{"formula": "cubic Cr₅V₃", "sg": "Im3̄m, cubic", "xc": "DFT-r2SCAN", "unit cell volume [Å³]": 190.1, "number of formula units Z": 2, "volume per atom [Å³]": 11.88}
{"formula": "hexagonal Sc₃Si", "sg": "P6₃/mmc, hexagonal", "xc": "DFT-PBEsol", "unit cell volume [Å³]": 153.5, "number of atoms in the cell": 8}
{"formula": "orthorhombic B₆N₅P", "sg": "Pmm2, orthorhombic", "xc": "DFT-PBEsol", "unit cell volume (Z = 1) [Å³]": 80.72}
{"formula": "orthorhombic TaFe₂Ca₂N₅", "sg": "Pca2₁, orthorhombic", "xc": "DFT-r2SCAN", "unit cell volume (Z = 8) [Å³]": 1119}
{"formula": "orthorhombic HgLiRb₂Cl₅", "sg": "Cmc2₁, orthorhombic", "xc": "r2SCAN+rVV10", "unit cell volume (36 atoms) [Å³]": 994.3}
{"formula": "CdHg3STe3", "sg": "Amm2", "xc": "DFT (LDA)", "unit cell volume [Å³]": 499.9, "number of atoms in the cell": 16}
{"formula": "monoclinic ThCdRb₂Se₄", "sg": "P2/m, monoclinic", "xc": "r2SCAN+D3(BJ)+SOC", "unit cell volume [Å³]": 247.2, "number of atoms in the cell": 8, "volume per atom [Å³]": 30.90}
{"formula": "SrPuO2Cl", "sg": "P21/m", "xc": "DFT-r2SCAN", "unit cell volume (Z = 2) [Å³]": 217.2, "volume per atom [Å³]": 21.72}
{"formula": "cubic ScY₃S₄", "sg": "Pm3̄m, cubic", "xc": "DFT-PBEsol", "unit cell volume [Å³]": 157.2, "number of atoms in the cell": 8, "volume per atom [Å³]": 19.65}
{"formula": "Pt5GaSi", "sg": "P4/mmm", "xc": "DFT-r2SCAN", "unit cell volume [Å³]": 106.3, "number of atoms in the cell": 7}
{"formula": "rhombohedral V₂NH", "sg": "R3̄m, rhombohedral", "xc": "DFT-PBEsol", "unit cell volume (hexagonal axes, 12 atoms) [Å³]": 94.68}
{"formula": "tetragonal Sn₂BiCsO₆", "sg": "P4/mmm, tetragonal", "xc": "DFT-PBE", "unit cell volume [Å³]": 183.8, "number of atoms in the cell": 10}
{"formula": "Er2Rh3Si", "sg": "R-3m", "xc": "DFT-r2SCAN", "unit cell volume (hexagonal axes) [Å³]": 302.9, "number of atoms in the cell": 18, "volume per atom [Å³]": 16.83}
{"formula": "tetragonal ZrPbO₂Se", "sg": "P4/mmm, tetragonal", "xc": "DFT-PBEsol", "unit cell volume [Å³]": 92.58, "number of formula units Z": 1}
{"formula": "B2 nickel monoaluminide", "sg": "Pm3̄m, cubic", "xc": "rev-vdW-DF2", "unit cell volume (2 atoms) [Å³]": 23.96}
{"formula": "rhombohedral TaLaMg₂O₆", "sg": "R3̄, rhombohedral", "xc": "SevenNet-l3i5 (machine-learned potential)", "unit cell volume (hexagonal axes, Z = 3) [Å³]": 394.3}
{"formula": "rhombohedral thallium arsenic selenide", "sg": "R3m, rhombohedral", "xc": "optB86b-vdW", "unit cell volume (hexagonal axes) [Å³]": 608.4, "number of formula units Z": 3, "volume per atom [Å³]": 28.97}
{"formula": "tetragonal Mn₃Li₇O₃F₇", "sg": "P4/mmm, tetragonal", "xc": "r2SCAN+U", "unit cell volume (20 atoms) [Å³]": 186.0}
{"formula": "monoclinic TiZr₂HfSe₈", "sg": "P2/m, monoclinic", "xc": "r2SCAN+D3(BJ)", "unit cell volume [Å³]": 294.1, "number of atoms in the cell": 12}
{"formula": "tetragonal Sc₅Te₄", "sg": "I4/m, tetragonal", "xc": "r2SCAN+rVV10", "unit cell volume (Z = 2) [Å³]": 480.4}
{"formula": "LuRu2C2", "sg": "P-3m1", "xc": "DFT-r2SCAN", "unit cell volume [Å³]": 62.55, "number of formula units Z": 1, "volume per atom [Å³]": 12.51}
{"formula": "CsYSe2", "sg": "P-3m1", "xc": "DFT-HSE06", "unit cell volume [Å³]": 131.2, "number of atoms in the cell": 4}
{"formula": "MoWO4Cl4", "sg": "Pm", "xc": "rev-vdW-DF2", "unit cell volume [Å³]": 238.0, "number of formula units Z": 1}
{"formula": "monoclinic ScNa₂SbSe₂S₂", "sg": "P2/m, monoclinic", "xc": "optPBE-vdW", "unit cell volume [Å³]": 187.8, "number of formula units Z": 1, "volume per atom [Å³]": 23.48}
{"formula": "tetragonal Pt₂Pu₂Ge", "sg": "P4/mbm, tetragonal", "xc": "DFT (LDA)", "remark": "not the ground state", "unit cell volume [Å³]": 198.7, "number of formula units Z": 2}
{"formula": "HfRuBr6", "sg": "P-31m", "xc": "r2SCAN+D3(BJ)", "unit cell volume (8 atoms) [Å³]": 230.9}
{"formula": "monoclinic Ge₂STe₂Se", "sg": "Cm, monoclinic", "xc": "rVV10", "unit cell volume [Å³]": 381.2, "number of atoms in the cell": 12}
{"formula": "orthorhombic Zn₂Pd₃Ca₃", "sg": "Cmcm, orthorhombic", "xc": "DFT-r2SCAN", "unit cell volume (Z = 4) [Å³]": 673.9}
{"formula": "Ba2TiTaO6", "sg": "P4/mmm", "xc": "DFT-r2SCAN", "unit cell volume (10 atoms) [Å³]": 133.3}
{"formula": "orthorhombic CuCaOTe", "sg": "Pmmm, orthorhombic", "xc": "MACE-MPA-0 (machine-learned potential)", "unit cell volume (4 atoms) [Å³]": 92.49}
{"formula": "tetragonal Ni₃Zn₄Mg₂₄PbO₃₂", "sg": "I4/mmm, tetragonal", "xc": "r2SCAN+U", "unit cell volume (128 atoms) [Å³]": 1238}
{"formula": "rocksalt gallium phosphide", "sg": "Fm3̄m, cubic", "xc": "HSE12s", "unit cell volume [Å³]": 133.4, "number of atoms in the cell": 8}